Calculated properties

Compound  Symmetry  Functional  Result
Ta2MoTe2S4  #156  r2SCAN+rVV10  distance to the convex hull 51 meV per atom; crystal binding energy relative to isolated atoms 5.32 eV per atom; N(E_F) 0.58 per eV per atom; unrenormalised electronic heat capacity coefficient 12.24 mJ/(mol K²); density 7.05 g/cc; formation energy E_f calculated with spin–orbit coupling (SOC) -0.874 eV per atom
SrScMg4  #216  DFT (r2SCAN)  distance to the convex hull 75 meV per atom; crystal binding energy relative to isolated atoms 2.11 eV per atom; N(E_F) 0.72 per eV per atom; unrenormalised electronic heat capacity coefficient 10.20 mJ/(mol K²); density 2.36 g/cc